When CeIn₃ [Pm-3m] is calculated with revPBE+D3 (remark: in its own antiferromagnetic order), the magnetic moment is 0.00 μB per formula unit.

We ran PBE on Zr10Cr3Ge [Ama2] and found that its magnetic moment is 0.00 μB per formula unit.

When manganese phosphorus trisulfide [C2/m] is calculated with r2SCAN (remark: in its own antiferromagnetic order), the magnetic moment is 0.00 μB per formula unit.

When half-Heusler YNiBi [F-43m] is calculated with r2SCAN, the magnetic moment is 0.00 μB per formula unit.

We ran PBEsol+U on Nd₃SnN [Pm-3m] (remark: other calculations of this phase find no net moment) and found that its magnetic moment is 9.79 μB per formula unit.

When SrMnN₂ [I-42d] is calculated with PBEsol, the magnetic moment is 0.00 μB per formula unit.

We ran HSE06 on Co₄Ga₃Sn [R-3m] (remark: other calculations of this phase find no net moment) and found that its magnetic moment is 3.80 μB per formula unit.

When RbFe2Bi2 [I4/mmm] is calculated with PBEsol (remark: another spin order may be lower), the magnetic moment is 4.46 μB per formula unit.

When NaSn [R-3] is calculated with r2SCAN, the magnetic moment is 0.00 μB per formula unit.

When Th₄TiGe₄MoN₁₄ [P-4] is calculated with HSE06, the magnetic moment is 0.00 μB per formula unit.

We ran r2SCAN+rVV10 on Cs2NaLiBr4 [P4/mmm] and found that its magnetic moment is 0.00 μB per formula unit.

We ran MS1 on NiY2GeO6 [R-3] (remark: another spin order may be lower) and found that its magnetic moment is 2.0 μB per formula unit.

We ran r2SCAN on HfOs [Pm-3m] and found that its magnetic moment is 0.00 μB per formula unit.

We ran PBEsol+SOC on Mn₂VSi [F-43m] (remark: doubtful; another spin order may be lower) and found that its magnetic moment is 1.00 μB per formula unit.

When Ba₅Ni₄NO₁₃ [Pm] is calculated with PBE+U (remark: another spin order may be lower), the magnetic moment is 4.99 μB per formula unit.

When dicalcium cuprate [Immm] is calculated with r2SCAN+rVV10, the magnetic moment is 0.00 μB per formula unit.